Computed values

Ir2Ni in P-3m1, trigonal, biaxially strained by -1.5% in the (11-20) plane by PBEsol+DMFT -> electronic heat capacity coefficient γ 9.849 mJ/(mol K²)
Sc2Fe12P7 in Pm, monoclinic by r2SCAN meta-GGA -> cohesive energy 4.73 eV/atom, states at Fermi level 0.47 per eV per atom, unenhanced Sommerfeld coefficient 23.3 mJ/(mol K²), density 6.31 g/cm³
perovskite DyVO3 by r2SCAN+U -> isochoric heat capacity (50 K) 13.5 J/(mol K), isochoric heat capacity (100 K) 36.0 J/(mol K), isochoric heat capacity (200 K) 75.0 J/(mol K), isochoric heat capacity (298 K) 96.0 J/(mol K), isochoric heat capacity (600 K) 116.0 J/(mol K), isochoric heat capacity (1000 K) 121.5 J/(mol K)
Sr2YTaO6 in P21/c by r2SCAN meta-GGA -> isochoric heat capacity (50 K) 41 J/(mol K), isochoric heat capacity (100 K) 101 J/(mol K), isochoric heat capacity (200 K) 171 J/(mol K), isochoric heat capacity (298 K) 204 J/(mol K), isochoric heat capacity (600 K) 236 J/(mol K), isochoric heat capacity (1000 K) 244 J/(mol K)
Li5Pt2H9 in I4/mcm, tetragonal by r2SCAN meta-GGA -> isochoric heat capacity (50 K) 45 J/(mol K), isochoric heat capacity (100 K) 96 J/(mol K), isochoric heat capacity (200 K) 176 J/(mol K), isochoric heat capacity (298 K) 227 J/(mol K), isochoric heat capacity (600 K) 307 J/(mol K), isochoric heat capacity (1000 K) 352 J/(mol K)
Ta3TiVN5 in P3m1, trigonal by PBEsol+DMFT -> electronic heat capacity coefficient γ 8.00 mJ/(mol K²)
Sc3MgC in Pm-3m, cubic by r2SCAN meta-GGA -> energy above hull 0.0 meV/atom, cohesive energy 4.68 eV/atom, states at Fermi level 0.47 per eV per atom, unenhanced Sommerfeld coefficient 5.55 mJ/(mol K²), density 2.91 g/cm³
Ta2CoAs in Amm2, orthorhombic by r2SCAN meta-GGA -> energy above hull 112 meV/atom, cohesive energy 6.19 eV/atom, states at Fermi level 0.52 per eV per atom, unenhanced Sommerfeld coefficient 4.88 mJ/(mol K²), density 13.55 g/cm³, formation energy with spin-orbit coupling -0.311 eV/atom
Al2CS in P-4m2, tetragonal by r2SCAN meta-GGA -> vibrational entropy (50 K) 1.6 J/(mol K), vibrational entropy (100 K) 10.4 J/(mol K), vibrational entropy (200 K) 36.8 J/(mol K), vibrational entropy (298 K) 62.8 J/(mol K), vibrational entropy (600 K) 120.8 J/(mol K), vibrational entropy (1000 K) 169.2 J/(mol K)
ordered BaAg3In0.5Al0.5 in C2/m, monoclinic by r2SCAN meta-GGA -> energy above hull 71 meV/atom, cohesive energy 2.94 eV/atom, states at Fermi level 0.37 per eV per atom, unenhanced Sommerfeld coefficient 4.40 mJ/(mol K²), density 6.70 g/cm³
L10 VPt, uniaxial [001] strain of -1% by PBEsol+DMFT -> electronic heat capacity coefficient γ 4.534 mJ/(mol K²)
Ba2AuAs3 in Fmmm, orthorhombic by r2SCAN+rVV10 -> energy above hull 79 meV/atom, cohesive energy 3.86 eV/atom, states at Fermi level 0.32 per eV per atom, unenhanced Sommerfeld coefficient 4.56 mJ/(mol K²), density 6.88 g/cm³, formation energy with spin-orbit coupling -0.961 eV/atom
ordered Mg0.5Zn0.5Zr3 in P4/mmm, tetragonal by r2SCAN meta-GGA -> energy above hull 53 meV/atom, cohesive energy 4.70 eV/atom, states at Fermi level 0.81 per eV per atom, unenhanced Sommerfeld coefficient 7.64 mJ/(mol K²), density 6.16 g/cm³
TbMn2Si2 in I4/mmm, tetragonal by r2SCAN meta-GGA -> energy above hull 0.0 meV/atom, states at Fermi level 0.62 per eV per atom, unenhanced Sommerfeld coefficient 7.25 mJ/(mol K²), density 6.49 g/cm³, net moment without 4f moments 0.00 μB per formula unit
Sc3IrSi3 in Pnma, orthorhombic by r2SCAN, harmonic, at constant volume -> harmonic heat capacity at 298 K by r2SCAN 153.3 J/(mol K)
Sr2AlSn in P21/m, monoclinic by r2SCAN meta-GGA -> energy above hull 60 meV/atom, cohesive energy 3.16 eV/atom, states at Fermi level 0.48 per eV per atom, unenhanced Sommerfeld coefficient 4.48 mJ/(mol K²), density 3.90 g/cm³, formation energy with spin-orbit coupling -0.552 eV/atom
Rb3Ce3CrSe8 in R-3m, rhombohedral by r2SCAN+rVV10 -> energy above hull 72 meV/atom, cohesive energy 4.42 eV/atom, states at Fermi level 0.93 per eV per atom, unenhanced Sommerfeld coefficient 32.7 mJ/(mol K²), density 4.64 g/cm³
LaNiSb2 in P4/nmm, tetragonal, biaxially strained by +1% in the (110) plane by PBEsol+DMFT -> electronic heat capacity coefficient γ 7.004 mJ/(mol K²)
Rb2CuNbTe4 in Fddd, orthorhombic by r2SCAN+rVV10, harmonic -> ratio of the lowest phonon gap's upper edge to its lower (1 if there is no gap) by r2SCAN 1.13, zero-point energy by r2SCAN 19.6 meV per atom, vibrational entropy at 298 K by r2SCAN 383.2 J/(mol K)
C4H4MnN8O2 in P21/c by r2SCAN+rVV10 -> isochoric heat capacity (50 K) 51 J/(mol K), isochoric heat capacity (100 K) 108 J/(mol K), isochoric heat capacity (200 K) 180 J/(mol K), isochoric heat capacity (298 K) 234 J/(mol K), isochoric heat capacity (600 K) 336 J/(mol K), isochoric heat capacity (1000 K) 399 J/(mol K)
Li2VSiO5 in P4/nmm by harmonic phonons (r2SCAN+U, with PBEsol+U's Born charges) -> ratio of the lowest phonon gap's upper edge to its lower (1 if there is no gap) by r2SCAN+U 1.28, zero-point energy by r2SCAN+U 83.8 meV per atom, vibrational entropy at 298 K by r2SCAN+U 138.6 J/(mol K), harmonic heat capacity at 298 K by r2SCAN+U 153.0 J/(mol K)
NiPd4In in Cmmm, orthorhombic by PBEsol+DMFT -> electronic heat capacity coefficient γ 29.460 mJ/(mol K²)
Ca2Sc2Bi2S in I4/mmm, tetragonal by r2SCAN+rVV10 -> energy above hull 90 meV/atom, cohesive energy 4.24 eV/atom, states at Fermi level 0.72 per eV per atom, unenhanced Sommerfeld coefficient 11.90 mJ/(mol K²), density 5.40 g/cm³, formation energy with spin-orbit coupling -1.213 eV/atom
Ca7PtGa16Se16S16 in P2, monoclinic, element: Pt by a learned potential, harmonic, at constant volume, without any electrons' part, on a structure that the potential relaxed and DFT didn't -> harmonic heat capacity at 298 K by a learned potential 1282 J/(mol K)